Simulation summary

formula  symmetry  case  method  result
itsiite (CaBa2Si4B2O14)  -  at a temperature of 300 K  DFT-r2SCAN  frequency at 50% cumulative lattice thermal conductivity 54 1/cm
YbBr2 (ytterbium(II) bromide)  Pbca  at a temperature of 300 K  r2SCAN+rVV10  frequency at 50% cumulative lattice thermal conductivity 28 1/cm; frequency at 90% cumulative lattice thermal conductivity 87 1/cm
RhAsS  P213  at a temperature of 600 K  DFT-r2SCAN  frequency at 50% cumulative lattice thermal conductivity 89 1/cm; frequency at 90% cumulative lattice thermal conductivity 147 1/cm
antiperovskite Ca3SbN  -  at a temperature of 600 K  DFT-r2SCAN  frequency at 50% cumulative lattice thermal conductivity 81 1/cm; frequency at 90% cumulative lattice thermal conductivity 278 1/cm
GeIrS  P21/c  at a temperature of 600 K  DFT-r2SCAN  frequency at 50% cumulative lattice thermal conductivity 70 1/cm; frequency at 90% cumulative lattice thermal conductivity 119 1/cm
Ni7CoSi8  P-1  at a temperature of 600 K  DFT-r2SCAN  frequency at 50% cumulative lattice thermal conductivity 77 1/cm; frequency at 90% cumulative lattice thermal conductivity 156 1/cm
Pt2La2O7  Fd-3m  at a temperature of 600 K  DFT-r2SCAN  frequency at 50% cumulative lattice thermal conductivity 49 1/cm; frequency at 90% cumulative lattice thermal conductivity 177 1/cm
BeZnSn2As4  I-42m  at 600 K  DFT-r2SCAN  frequency at 50% cumulative lattice thermal conductivity 46 1/cm; frequency at 90% cumulative lattice thermal conductivity 93 1/cm
NaErS2O8  P21/m  at a temperature of 300 K  DFT-r2SCAN  frequency at 50% cumulative lattice thermal conductivity 52 1/cm; frequency at 90% cumulative lattice thermal conductivity 188 1/cm
magnesite (magnesium carbonate)  -  at a temperature of 300 K  DFT-r2SCAN  frequency at 50% cumulative lattice thermal conductivity 157 1/cm; frequency at 90% cumulative lattice thermal conductivity 276 1/cm
GaSnO4B  Pnma  at a temperature of 600 K  DFT-r2SCAN  frequency at 50% cumulative lattice thermal conductivity 54 1/cm; frequency at 90% cumulative lattice thermal conductivity 208 1/cm
Cu3PSe4 (copper selenophosphate)  I-42m  at a temperature of 300 K  DFT-r2SCAN  frequency at 50% cumulative lattice thermal conductivity 28 1/cm; frequency at 90% cumulative lattice thermal conductivity 73 1/cm
wolframite indium niobate  -  at a temperature of 600 K  DFT-r2SCAN  frequency at 50% cumulative lattice thermal conductivity 76 1/cm; frequency at 90% cumulative lattice thermal conductivity 249 1/cm
MgNb2O6 (magnesium niobate)  P21/c  at a temperature of 300 K  DFT-r2SCAN  frequency at 50% cumulative lattice thermal conductivity 71 1/cm; frequency at 90% cumulative lattice thermal conductivity 234 1/cm
Tm2SrO4  Pnma  at a temperature of 600 K  DFT-r2SCAN  frequency at 50% cumulative lattice thermal conductivity 62 1/cm; frequency at 90% cumulative lattice thermal conductivity 152 1/cm
TiCa6O8  Fm-3m  at a temperature of 300 K  DFT-r2SCAN  frequency at 50% cumulative lattice thermal conductivity 81 1/cm; frequency at 90% cumulative lattice thermal conductivity 230 1/cm
inverse spinel CuFe2O4  Imma  at 300 K  r2SCAN+U  frequency at 50% cumulative lattice thermal conductivity 72 1/cm; frequency at 90% cumulative lattice thermal conductivity 188 1/cm
Sn2Rh  Cmce  at a temperature of 300 K  DFT-r2SCAN  frequency at 50% cumulative lattice thermal conductivity 52 1/cm; frequency at 90% cumulative lattice thermal conductivity 124 1/cm
Ga2Ru  Fddd  at a temperature of 300 K  DFT-r2SCAN  frequency at 50% cumulative lattice thermal conductivity 82 1/cm; frequency at 90% cumulative lattice thermal conductivity 195 1/cm
Zr3GeO8  I-42m  at a temperature of 300 K  DFT-r2SCAN  frequency at 50% cumulative lattice thermal conductivity 87 1/cm; frequency at 90% cumulative lattice thermal conductivity 291 1/cm
NbNi2BO6  Pnma  at a temperature of 600 K  r2SCAN+U  frequency at 50% cumulative lattice thermal conductivity 80 1/cm; frequency at 90% cumulative lattice thermal conductivity 167 1/cm
Al2CO  R-3m  at 600 K  DFT-r2SCAN  frequency at 50% cumulative lattice thermal conductivity 193 1/cm; frequency at 90% cumulative lattice thermal conductivity 417 1/cm
NbGaMnO6  P42nm  at a temperature of 600 K  r2SCAN+U  frequency at 50% cumulative lattice thermal conductivity 91 1/cm; frequency at 90% cumulative lattice thermal conductivity 259 1/cm
PON (phosphorus oxynitride)  I212121  at a temperature of 600 K  DFT-r2SCAN  frequency at 50% cumulative lattice thermal conductivity 138 1/cm; frequency at 90% cumulative lattice thermal conductivity 351 1/cm